Simulation summary

compound  symmetry  case  functional  remark  result
Ba3MgTaNbO9  P3m1, trigonal  -  r2SCAN meta-GGA  without LO-TO splitting  highest zone-center phonon 802 cm⁻¹
Cs3Dy3ZrS8  R-3m  -  r2SCAN+rVV10  -  mean Bader basin volume (Cs) 35.6 Å³; mean Bader basin volume (Dy) 15.7 Å³; mean Bader basin volume (Zr) 12.7 Å³; mean Bader basin volume (S) 32.1 Å³
beta-zirconium nitride bromide  -  C_N  HSE06 hybrid DFT  -  transition level above valence band (+3/+2) 0.32 eV; transition level below conduction band (+3/+2) 2.05 eV; transition level above valence band (+2/+1) 0.95 eV; transition level below conduction band (+2/+1) 1.42 eV; transition level above valence band (+1/-1) 0.96 eV; transition level below conduction band (+1/-1) 1.40 eV
Sc3B3N  C2/m, monoclinic  -  DFT (PBEsol)  -  bulk modulus 175 GPa
Co3PdNi2  P2/m, monoclinic  -  r2SCAN+rVV10  -  density of states within about 0.2 eV of the Fermi level 0.702 states/eV per atom; spin polarisation near the Fermi level -62.26 %; largest spin moment on one atom 2.049 μB
CsTiSbO4  P21/m  -  HSE06 hybrid DFT  -  computed least direct gap 4.41 eV; computed band gap with spin-orbit coupling 4.32 eV; computed least direct gap with spin-orbit coupling 4.41 eV
Ba2Zn4Ga3Al  P-4m2, tetragonal  -  r2SCAN meta-GGA  -  nearest neighbours (Zn–Ga) 2.62 Å; nearest neighbours (Zn–Al) 2.66 Å; nearest neighbours (Ba–Ga) 3.43 Å
Sc6BiSb5  C2/m, monoclinic  -  r2SCAN+rVV10  -  states at Fermi level with spin-orbit coupling 0.15 per eV per atom
Ta2Rh2GaSb  I-42d  -  HSE06 with spin–orbit coupling  -  undoped Seebeck coefficient (a, 600 K) -546 μV/K; undoped Seebeck coefficient (a, 900 K) -487 μV/K; undoped Seebeck coefficient (c, 600 K) -790 μV/K; undoped Seebeck coefficient (c, 900 K) -563 μV/K
V3Mo2Cr4  P-3m1, trigonal  -  MACE-MPA-0 (machine-learned potential)  without LO-TO splitting  highest zone-center phonon 304 cm⁻¹
NaSrMnH6  F-43m, cubic  -  r2SCAN meta-GGA  -  energy above hull 0.0 meV/atom; cohesive energy 2.58 eV/atom; density 2.81 g/cm³
low-temperature 2H-barium manganite  -  T/K = 600  r2SCAN+U  -  cubic forces at classical thermal displacements percent of harmonic 21; four phonon percent of heat carrying phonons scattering 22; tunnelling percent of conductivity 11
Y4Si3  I-43d, cubic  nonmagnetic calculation  r2SCAN meta-GGA  -  density 4.29 g/cm³; cohesive energy 5.18 eV/atom; states at Fermi level 0.064 per eV per atom
Ca2CuIn  I4/mmm, tetragonal  -  r2SCAN meta-GGA  -  formation energy -0.24 eV per atom
RbNaPtP2  Cmcm, orthorhombic  -  r2SCAN meta-GGA  -  mean Bader basin volume (Rb) 27.1 Å³; mean Bader basin volume (Na) 10.2 Å³; mean Bader basin volume (Pt) 24.6 Å³; mean Bader basin volume (P) 29.2 Å³
C20H28N2O10  P-1, triclinic  -  r2SCAN with spin–orbit coupling  -  r2SCAN gap with the coupling 3.68 eV
MgZnTi2O6  R3, rhombohedral  -  r2SCANh  -  volume 10.2 Å³ per atom
BaSrSi4O4N4  P1, triclinic  -  r2SCAN meta-GGA  -  mean Bader charge (Ba) 1.62 e; mean Bader charge (Sr) 1.66 e; mean Bader charge (Si) 3.23 e; mean Bader charge (O) -1.63 e; mean Bader charge (N) -2.42 e
Lu2TeH4  R-3m, rhombohedral  -  DFT (PBEsol)  -  lowest optical phonon at the zone centre (negative if imaginary) 81.66 cm⁻¹
Pt2NiCuAl2  R3m, rhombohedral  -  PBEsol+DMFT  -  largest lasting moment of a d shell in the paramagnet 0.275 μB; largest instantaneous moment of a d shell 1.027 μB; mass enhancement of the quasiparticles 1.578
Sc2Pd3In  P-3m1, trigonal  -  r2SCAN meta-GGA  -  permittivity at 633 nm (ε1) -4.2; permittivity at 633 nm (ε2) 5.8
Zr2VMn3  P63/mmc, hexagonal  -  r2SCAN meta-GGA  -  density 6.65 g/cm³; energy above competing phases 5 meV/atom; cohesive energy 4.45 eV/atom; states at Fermi level 0.70 per eV per atom
SnSe2/Mo0.75W0.25Se2 van der Waals heterostructure  -  -  r2SCAN+rVV10  -  binding energy 15.1 meV/Å²; spacing 3.50 Å; interface dipole 0.00402 eV
Sr2TiTaO6  P-1, triclinic  -  r2SCAN+U  -  nearest neighbours (Ta–O) 1.98 Å; nearest neighbours (Ti–O) 2.00 Å; nearest neighbours (Sr–O) 2.58 Å